## K3La3USe8 (R-3m)
r2SCAN+rVV10 results
field gradient Vzz (K): -1.03 ×10²¹ V/m²
field gradient's asymmetry (K): 0.11
quadrupole coupling size (K): 1.50 MHz
highest NQR line (K): 0.753 MHz
field gradient Vzz (La): 5.63 ×10²¹ V/m²
field gradient's asymmetry (La): 0.29

## PtSe4 (P21/c)
r2SCAN+rVV10 results
mean phonon frequency: 151 cm-1
Debye temperature of the mean phonon frequency: 290 K
widest phonon gap: 7 cm-1
zero point energy: 28.1 meV/atom
isochoric specific heat at 298 K: 0.232 J/(g K)

## ordered Cs0.5K1.5CdH4 (P-3m1)
r2SCAN + SOC results
valence spin splitting: 0.00 meV
valence spin splitting coefficient α: 0.00 eV Å
conduction spin splitting: 0.00 meV
conduction spin splitting coefficient α: 0.00 eV Å

## Ir2RhSc3Sn3 (P-62m)
r2SCAN results
bulk modulus: 137 GPa

## Ir2InAl (P4/mmm)
PBEsol results
remark: without LO-TO splitting
top optical phonon: 357 cm⁻¹

## cubic PZr
r2SCAN results
bulk modulus: 142 GPa

## AlCuGaHf (Pmmm)
r2SCAN results
mean Bader basin volume (Hf): 14.7 Å³
mean Bader basin volume (Cu): 16.1 Å³
mean Bader basin volume (Ga): 18.4 Å³
mean Bader basin volume (Al): 13.5 Å³

## Mo3Ga/N-terminated diamond(110) interface
r2SCAN with HSE06 band edges results
remark: this method failed its lab check
electron barrier: 2.52 eV
hole barrier: 2.78 eV

## Mo4ScZr (F-43m), Al in dilute solid solution
r2SCAN results
remark: it replaces Mo; with a chemical potential of 0.0 eV for the replaced atom
heat of solution from its element: -0.49 eV

## ordered Mg0.5Hg0.5S (P3m1)
r2SCAN results
largest Pockels coefficient: 7.66 pm/V
largest n3r: 108 pm/V
largest n3r over the permittivity along the field: 9.15 pm/V

## IrLu2O6 (P42/mnm)
HSE06 results
calculated least direct gap: 1.70 eV

## Nb3Rh (Pm-3n), ε_biax = +1.5% in the (001) plane, all other strains zero
r2SCAN results
density of states within about 0.2 eV of the Fermi level: 0.653 states/eV per atom
energy relative to the unstrained cell: 11.85 meV/atom
mean in-plane stress, positive in tension: 7.189 GPa

## ordered Ba0.2Ca0.8Ag (P4/mmm)
r2SCAN results
field gradient Vzz (Ba): -10.3 ×10²¹ V/m²
field gradient's asymmetry (Ba): 0.00
quadrupole coupling size (Ba): 58.9 MHz
highest NQR line (Ba): 29.5 MHz

## ZrTaNbN (P4mm), 1 + 1 superlattice
r2SCAN results
reflectance at 589 nm: 56.37 %
refractive index at 589 nm: 2.500
extinction coefficient at 589 nm: 3.267
refractive index at 193 nm: 1.676
extinction coefficient at 193 nm: 2.495

## chalcopyrite AgAlS2, substitutional F on the S site (FS)
r2SCAN with HSE06 band edges results
zero phonon line (hole capture at charge -1): 1.83 eV
relaxation energy (hole capture at charge -1): 0.64 eV
mean phonon energy (hole capture at charge -1): 27 meV
lower bound on the Huang Rhys factor (hole capture at charge -1): 23.7
classical barrier to nonradiative capture (hole capture at charge -1): 0.55 eV
emission peak if radiative (hole capture at charge -1): 1.19 eV

## ordered RbI0.75Cl0.25 (Cmmm)
r2SCAN+rVV10 results
electron density of states mass: 0.37 m_e
effective density of conduction states at 300 K: 5.5e+18 per cm³
distance to the next conduction band: 0.68 eV
hole mass: 3.6 m_e
hole density of states mass: 4.6 m_e
effective density of valence states at 300 K: 2.5e+20 per cm³

## NiPSe3 (C2/m), at T = 600 K
r2SCAN+rVV10 results
frequency below which heat is carried in 100 nm grains (50%): 57 cm-1
frequency below which heat is carried in 100 nm grains (90%): 103 cm-1

## Hg2ZnTe3 (Cc), Zn vacancy, in the growth that favours it most
r2SCAN+rVV10 with HSE06 band edges results
formation energy with Fermi level in mid gap: 0.73 eV

## Ag3C6KRb2 (C2/m)
TM results
volume: 25.0 Å³ per atom

## C2Mo2NNb (Amm2)
PBEsol results
density of states within about 0.2 eV of the Fermi level: 0.197 states/eV per atom
shear modulus (Hill average): 241.3 GPa
Young's modulus (Hill average): 590.7 GPa
Poisson's ratio (Hill average): 0.224
longitudinal speed of sound in a polycrystal: 8.865 km/s
transverse speed of sound in a polycrystal: 5.287 km/s

## NbSiV2 (Ama2), -0.5% isotropic strain within the (100) plane
r2SCAN results
volume: 14.0 Å³ per atom

## Ba2BiCa2NSb (I4mm)
r2SCAN+rVV10 results
colour CIELAB (L*): 56
colour CIELAB (a*): -6
colour CIELAB (b*): -6
colour CIELAB (C*): 9

## C2H18F6N8O2Si (P-1)
r2SCAN+rVV10 results
elastic constant (C11): 47.2 GPa
elastic constant (C12): 12.9 GPa
elastic constant (C13): 24.2 GPa
elastic constant (C22): 26.4 GPa
elastic constant (C23): 17.9 GPa
elastic constant (C33): 40.0 GPa

## Ba4Ga (I4/m)
PBEsol results
density of states within about 0.4 eV of the Fermi level: 1.048 states/eV per atom